Simulation summary

When BiPd2F8 in C2/m is calculated with r2SCAN+rVV10, the shear modulus is 16.3 GPa, the Young's modulus is 43.9 GPa, the Poisson ratio is 0.35, the density is 6.01 g/cm³, the hydrostatic bulk modulus is 36.5 GPa and the universal anisotropy index is 4.0. When BaAu2 in I41/amd is calculated with DFT (r2SCAN), the colour CIELAB (L*) is 77, the colour CIELAB (a*) is -5, the colour CIELAB (b*) is 4 and the colour CIELAB (C*) is 6. When monoclinic MgGa2GeN4 in Pc is calculated with Boltzmann equation in r2SCAN, the share of the lattice thermal conductivity that is tunnelling between modes at 300 K by the Boltzmann equation in r2SCAN is 0.18 %, the ratio of the best direction's lattice thermal conductivity to the worst's at 300 K by the Boltzmann equation in r2SCAN is 1.24, the lattice thermal conductivity in r2SCAN at 300 K in the worst direction is 78.9 W/(m K), the mean width of the phonons, as a share of their frequency, at 300 K by the Boltzmann equation in r2SCAN is 0.41 % and the mean lattice thermal conductivity at 300 K by the Boltzmann equation in r2SCAN is 87.73 W/(m K). When hexagonal Ti2ZnN in P6_3/mmc ((0001) in-plane biaxial strain of +1%) is calculated with DFT (r2SCAN), the lowest optical phonon at the zone centre (negative if imaginary) is 84.84 cm⁻¹.